At the DFT (r2SCAN) level, the (110) surface of KAu(SO4)2 (C2/c) (ending in K over 2 O) shows an outward displacement of the outermost K atoms relative to the slab centre of -0.24 Å.
According to DFT (r2SCAN), the (110) surface of HoS (Fm-3m) (ending in half a plane of HoS over HoS) has an outward displacement of the outermost Ho atoms relative to the slab centre of -0.30 Å and an outward displacement of the outermost S atoms relative to the slab centre of 0.08 Å.
According to DFT (r2SCAN), a (1 0 0)-oriented full-Heusler GaFeCo$_{2}$ surface (top layer half a plane of FeGa, then 2 Co) has an outward displacement of the outermost Ga atoms relative to the slab centre of -0.11 Å and an outward displacement of the outermost Fe atoms relative to the slab centre of -0.17 Å.
At the DFT (r2SCAN) level, a (10$\bar{1}$0)-oriented GaInZn$_{4}$O$_{7}$ surface (P6$_{3}$/mmc) (top layer Zn$_{2}$GaO$_{4}$, then Zn$_{4}$In$_{2}$O$_{6}$) shows an outward displacement of the outermost Zn atoms relative to the slab centre of -0.41 Å and an outward displacement of the outermost Ga atoms relative to the slab centre of -0.08 Å.